| compound | symmetry | theory | mean interatomic distance between yttrium and its 6 nearest neighbouring atoms [Å] |
|---|---|---|---|
| Y6SiSe3S2 | C2/m | r2SCAN meta-GGA | 2.858 |